Simulation summary

HSE06 run on ferroelectric NbLiO3 (R3c), substitutional Al on the Li site (Al(Li)) (remark: further charges may be stable) finished: zero-phonon line for hole capture in charge state +1 = 4.38 eV, E_rel (h⁺ capture at q = +1) = 0.69 eV, average phonon energy for hole capture in charge state +1 = 89 meV, S (Huang–Rhys, lower bound) for h⁺ capture at q = +1 = 7.7, classical barrier for nonradiative hole capture in charge state +1 = 4.92 eV, emission peak energy for radiative hole capture in charge state +1 = 3.69 eV
r2SCAN with HSE06 band edges run on MgCu2SiTeSe3 (Cm), substitutional N on the Se site (N(Se)), position 2a, x/a = 0.89, y/b = 0, z/c = 0.74 (remark: further charges may be stable) finished: zero-phonon line energy E_ZPL for capture of an electron by the defect with charge 0 = 1.26 eV, Franck-Condon shift dFC for capture of an electron by a center of charge 0 = 0.09 eV, free-to-bound emission peak (radiative electron capture, initial q = 0) = 1.18 eV, PL band width W(300 K) for electron capture by the 0 state = 0.16 eV
r2SCAN with HSE06 band edges run on monoclinic ZrO2 (P21/c), interstitial Ta (remark: further charges may be stable) finished: zero-phonon line energy E_ZPL for capture of an electron by the defect with charge +5 = 2.96 eV, Franck-Condon shift dFC for capture of an electron by a center of charge +5 = 0.94 eV, mean phonon energy of the q → q − 1 electron-capture transition with q = +5 = 71 meV, Huang–Rhys factor (lower bound) for electron capture in the +5 charge state = 13.2, free-to-bound emission peak (radiative electron capture, initial q = +5) = 2.02 eV
r2SCAN+rVV10 with HSE06 band edges run on CdMg2Se3 (Cc), substitutional N on the Se site (N(Se)), position 4a, x/a = 0.37, y/b = 0.26, z/c = 0.63 finished: zero-phonon line energy E_ZPL for capture of an electron by the defect with charge 0 = 2.14 eV, Franck-Condon shift dFC for capture of an electron by a center of charge 0 = 0.48 eV, mean phonon energy of the q → q − 1 electron-capture transition with q = 0 = 36 meV, Huang–Rhys factor (lower bound) for electron capture in the 0 charge state = 13.4, configuration-coordinate crossing-point barrier for electron capture by the 0 charge state = 1.43 eV, free-to-bound emission peak (radiative electron capture, initial q = 0) = 1.66 eV
r2SCAN with HSE06 band edges run on PdZnLa2O6 (P21/c), substitutional N on the O site (N(O)), 4e (0.26, 0.71, 0.04) finished: zero-phonon line for hole capture in charge state -1 = 2.01 eV, E_rel (h⁺ capture at q = -1) = 0.50 eV, average phonon energy for hole capture in charge state -1 = 45 meV, S (Huang–Rhys, lower bound) for h⁺ capture at q = -1 = 11.1, classical barrier for nonradiative hole capture in charge state -1 = 1.14 eV, emission peak energy for radiative hole capture in charge state -1 = 1.51 eV
r2SCAN with HSE06 band edges run on TaCoSr2O6 (Fm-3m), substitutional W on the Ta site (W(Ta)) (remark: further charges may be stable) finished: zero-phonon line for hole capture in charge state 0 = 3.30 eV, E_rel (h⁺ capture at q = 0) = 0.67 eV, average phonon energy for hole capture in charge state 0 = 92 meV, S (Huang–Rhys, lower bound) for h⁺ capture at q = 0 = 7.3, classical barrier for nonradiative hole capture in charge state 0 = 2.57 eV, emission peak energy for radiative hole capture in charge state 0 = 2.63 eV
r2SCAN with HSE06 band edges run on AgMg2GaS4 (I-42m), Mn on Mg's site finished: zero-phonon line energy E_ZPL for capture of an electron by the defect with charge +1 = 2.80 eV, Franck-Condon shift dFC for capture of an electron by a center of charge +1 = 0.24 eV, mean phonon energy of the q → q − 1 electron-capture transition with q = +1 = 37 meV, free-to-bound emission peak (radiative electron capture, initial q = +1) = 2.56 eV
r2SCAN with HSE06 band edges run on LiNbO3-type ZnTiO3 (R3c), Co on Zn's site (remark: further charges may be stable) finished: zero-phonon line energy E_ZPL for capture of an electron by the defect with charge +2 = 3.44 eV, Franck-Condon shift dFC for capture of an electron by a center of charge +2 = 0.59 eV, mean phonon energy of the q → q − 1 electron-capture transition with q = +2 = 75 meV, Huang–Rhys factor (lower bound) for electron capture in the +2 charge state = 7.8, free-to-bound emission peak (radiative electron capture, initial q = +2) = 2.85 eV
r2SCAN with HSE06 band edges run on CdGeP2 chalcopyrite, interstitial P (P(i)) finished: zero-phonon line energy E_ZPL for capture of an electron by the defect with charge +1 = 0.85 eV, Franck-Condon shift dFC for capture of an electron by a center of charge +1 = 0.81 eV
r2SCAN+rVV10 with HSE06 band edges run on Cd2HgTe3 (Cmc21), Te on the Hg site (Te(Hg)) finished: zero-phonon line energy E_ZPL for capture of an electron by the defect with charge +1 = 0.81 eV, Franck-Condon shift dFC for capture of an electron by a center of charge +1 = 0.45 eV, mean phonon energy of the q → q − 1 electron-capture transition with q = +1 = 13 meV, configuration-coordinate crossing-point barrier for electron capture by the +1 charge state = 0.07 eV, free-to-bound emission peak (radiative electron capture, initial q = +1) = 0.37 eV, PL band width W(300 K) for electron capture by the +1 state = 0.36 eV
r2SCAN with HSE06 band edges run on Cu2AgPS4 (I-42m), substitutional Cl on the S site (Cl(S)) finished: zero-phonon line for hole capture in charge state -1 = 1.31 eV, E_rel (h⁺ capture at q = -1) = 0.25 eV, average phonon energy for hole capture in charge state -1 = 24 meV, classical barrier for nonradiative hole capture in charge state -1 = 1.13 eV, emission peak energy for radiative hole capture in charge state -1 = 1.06 eV, emission FWHM at 300 K for hole capture in charge state -1 = 0.28 eV
r2SCAN with HSE06 band edges run on CdGa4As4S (R3m), Fe on Ga's site, site 3a at 0 0 0.6 finished: zero-phonon line energy E_ZPL for capture of an electron by the defect with charge 0 = 0.72 eV, Franck-Condon shift dFC for capture of an electron by a center of charge 0 = 0.16 eV, mean phonon energy of the q → q − 1 electron-capture transition with q = 0 = 29 meV, Huang–Rhys factor (lower bound) for electron capture in the 0 charge state = 5.5, configuration-coordinate crossing-point barrier for electron capture by the 0 charge state = 0.49 eV, free-to-bound emission peak (radiative electron capture, initial q = 0) = 0.56 eV
r2SCAN with HSE06 band edges run on BeAs2 (C2/c), S on As's site, site 8f at 0.17 0.06 0.93 finished: zero-phonon line energy E_ZPL for capture of an electron by the defect with charge +1 = 0.60 eV, Franck-Condon shift dFC for capture of an electron by a center of charge +1 = 0.15 eV, mean phonon energy of the q → q − 1 electron-capture transition with q = +1 = 26 meV, Huang–Rhys factor (lower bound) for electron capture in the +1 charge state = 5.9, configuration-coordinate crossing-point barrier for electron capture by the +1 charge state = 0.34 eV, free-to-bound emission peak (radiative electron capture, initial q = +1) = 0.45 eV
r2SCAN+rVV10 with HSE06 band edges run on Bi4(P2Se6)3 (P-1), As on Se's site, site 2i at 0.39 0.83 0.93 finished: zero-phonon line energy E_ZPL for capture of an electron by the defect with charge 0 = 1.38 eV, Franck-Condon shift dFC for capture of an electron by a center of charge 0 = 0.41 eV, mean phonon energy of the q → q − 1 electron-capture transition with q = 0 = 20 meV, configuration-coordinate crossing-point barrier for electron capture by the 0 charge state = 0.59 eV, free-to-bound emission peak (radiative electron capture, initial q = 0) = 0.98 eV, PL band width W(300 K) for electron capture by the 0 state = 0.35 eV
r2SCAN with HSE06 band edges run on ZnSe2O5 (Pbcn), substitutional Al on the Zn site (Al(Zn)) finished: zero-phonon line for hole capture in charge state 0 = 2.76 eV, E_rel (h⁺ capture at q = 0) = 1.81 eV, average phonon energy for hole capture in charge state 0 = 42 meV, S (Huang–Rhys, lower bound) for h⁺ capture at q = 0 = 43.6, classical barrier for nonradiative hole capture in charge state 0 = 0.12 eV, emission peak energy for radiative hole capture in charge state 0 = 0.95 eV
r2SCAN+rVV10 with HSE06 band edges run on AlGaSr2Se5 (Cmc21), Al monovacancy (V(Al)) (remark: further charges may be stable) finished: zero-phonon line for hole capture in charge state 0 = 1.14 eV, E_rel (h⁺ capture at q = 0) = 1.36 eV